Formula; Symmetry; Method; Result
SrCu₄Sb₂; P4₂/mnm, tetragonal; DFT (r2SCAN); "interband imaginary permittivity ε″ at 3 eV 12; interband imaginary permittivity ε″ at 5 eV 7.1"
MgCrB₄; P6/mmm, hexagonal; DFT (r2SCAN); "interband imaginary permittivity ε″ at 0.5 eV 16; interband imaginary permittivity ε″ at 0.75 eV 15; interband imaginary permittivity ε″ at 1 eV 18; interband imaginary permittivity ε″ at 1.25 eV 22; interband imaginary permittivity ε″ at 1.5 eV 21; interband imaginary permittivity ε″ at 2 eV 14"
Li5SnAs3; C2/c; DFT (r2SCAN); "interband imaginary permittivity ε″ at 3 eV 5.0; interband imaginary permittivity ε″ at 5 eV 10"
MnTeS; P3m1; r2SCAN+rVV10; "interband imaginary permittivity ε″ at 3 eV 9.5; interband imaginary permittivity ε″ at 5 eV 5.3"
Sc₂IrPd₃Ge₄; P4̄m2, tetragonal; DFT (r2SCAN); "interband imaginary permittivity ε″ at 0.5 eV 37; interband imaginary permittivity ε″ at 0.75 eV 33; interband imaginary permittivity ε″ at 1 eV 27; interband imaginary permittivity ε″ at 1.25 eV 33; interband imaginary permittivity ε″ at 1.5 eV 30; interband imaginary permittivity ε″ at 2 eV 20"
Cu5In; Cmmm; DFT (r2SCAN); "interband imaginary permittivity ε″ at 3 eV 10; interband imaginary permittivity ε″ at 5 eV 6.3"
TiTa₂Nb; Fm3̄m, cubic; DFT (r2SCAN); "interband imaginary permittivity ε″ at 3 eV 17; interband imaginary permittivity ε″ at 5 eV 14"
ScZrIrPt; F4̄3m, cubic; DFT (r2SCAN); "interband imaginary permittivity ε″ at 0.5 eV 103; interband imaginary permittivity ε″ at 0.75 eV 28; interband imaginary permittivity ε″ at 1 eV 17; interband imaginary permittivity ε″ at 1.25 eV 17; interband imaginary permittivity ε″ at 1.5 eV 16; interband imaginary permittivity ε″ at 2 eV 5.7"